DFT results

crystal & space group & theory & remark & result \\
\hline
TaNb2N & C2/m & DFT (PBEsol) & - & unit cell volume 116.5 Å³; number of atoms in the cell 8 \\
Pb$_{2}$Hg$_{3}$SSe$_{4}$ & R3m & BEEF-vdW & doubtful: the cells may differ in a second way, such as a distortion that only some of them made, so their differences needn't come from the stated change & unit cell volume (hexagonal axes, Z = 3) 942.7 Å³ \\
BePbSSe & P3m1 & DFT (PBEsol) & - & unit cell volume 95.18 Å³; number of formula units Z 1; volume per atom 23.79 Å³ \\
K$_{3}$SmGa$_{3}$B$_{12}$S$_{12}$I & P6$_{3}$22 & DFT (PBE) & - & unit cell volume 1382 Å³; number of formula units Z 2 \\
Sc$_{5}$RhZn$_{4}$ intermetallic & P4/mmm & DFT (PBEsol) & - & unit cell volume (10 atoms) 176.3 Å³ \\
PdNi$_{5}$ intermetallic & P$\bar{6}$2m & DFT (PBEsol) & - & unit cell volume (Z = 1) 67.10 Å³ \\
TiMoN2 & P-3m1 & DFT (PBEsol) & - & unit cell volume 38.43 Å³; number of formula units Z 1 \\
LiLa$_{2}$NbO$_{6}$ (lithium lanthanum niobium oxide) & R$\bar{3}$ & DFT (r2SCAN) & - & unit cell volume (hexagonal axes, 30 atoms) 379.2 Å³ \\